Computed values

Compound  Symmetry  Theory  Result
B2Rh5Sr2  R-3m  r2SCAN  shear modulus 56.6 GPa; Young's modulus 149 GPa; Poisson ratio 0.32; density 8.38 g/cm³; hydrostatic bulk modulus 136 GPa; universal anisotropy index 0.57
MgO3V  P-1  r²SCAN+U  shear modulus 90 GPa
Rh2Si2Th  I4/mmm  r2SCAN  shear modulus 96.8 GPa; Young's modulus 246 GPa; Poisson ratio 0.27; density 9.62 g/cm³; hydrostatic bulk modulus 177 GPa; universal anisotropy index 0.30
Ag7Au3  C2/m  r2SCAN  shear modulus 30.8 GPa; Young's modulus 85.0 GPa; Poisson ratio 0.38; density 12.9 g/cm³; hydrostatic bulk modulus 118 GPa; universal anisotropy index 1.1
ZrMnPt6  Fm-3m  r2SCAN  shear modulus 93 GPa; Young's modulus 247 GPa
HfRhPtCu  Pmmm  r2SCAN  shear modulus 94.3 GPa; Young's modulus 247 GPa; Poisson ratio 0.31; density 15 g/cm³; hydrostatic bulk modulus 213 GPa; universal anisotropy index 0.32
TaMoRh6  P-6m2  r2SCAN  shear modulus 146 GPa; Young's modulus 375 GPa; Poisson ratio 0.29; density 13.1 g/cm³; hydrostatic bulk modulus 291 GPa; universal anisotropy index 0.10
HfTiZr  P63/mmc  r2SCAN  shear modulus 60.1 GPa; Young's modulus 149 GPa; Poisson ratio 0.24; density 8.43 g/cm³; hydrostatic bulk modulus 94.1 GPa; universal anisotropy index 0.15
CrFe4  Fmmm  r2SCAN  shear modulus 87 GPa
Ca12MgSr3  P4/mmm  r2SCAN  shear modulus 7.6 GPa; Young's modulus 19.7 GPa; Poisson ratio 0.30; density 1.82 g/cm³; hydrostatic bulk modulus 16.8 GPa; universal anisotropy index 4.4
Bi2Sb2Sr5  Cmce  r²SCAN+rVV10  shear modulus 18.4 GPa; Young's modulus 46.9 GPa; Poisson ratio 0.27; density 5.61 g/cm³; hydrostatic bulk modulus 34.4 GPa; universal anisotropy index 0.78
BeO4Zn3  I-42m  r2SCAN  shear modulus 61.4 GPa; Young's modulus 164 GPa; Poisson ratio 0.34; density 5.42 g/cm³; hydrostatic bulk modulus 166 GPa; universal anisotropy index 1.1
CsH5O8P2  P21/c  r2SCAN  shear modulus 7.9 GPa; Young's modulus 20.8 GPa; Poisson ratio 0.31; density 2.72 g/cm³; hydrostatic bulk modulus 16.1 GPa; universal anisotropy index 3.5
FeMoO7V  P-1  r²SCAN+U+rVV10  shear modulus 24 GPa; Young's modulus 61 GPa
CaMg3Sc2  P4/mmm  r2SCAN  shear modulus 25.2 GPa; Young's modulus 62.7 GPa; Poisson ratio 0.24; density 2.18 g/cm³; hydrostatic bulk modulus 40.7 GPa; universal anisotropy index 2.8
Sc4Rh5In  P4/mmm  r2SCAN  shear modulus 68.7 GPa; Young's modulus 180 GPa; Poisson ratio 0.31; density 8.14 g/cm³; hydrostatic bulk modulus 155 GPa; universal anisotropy index 0.04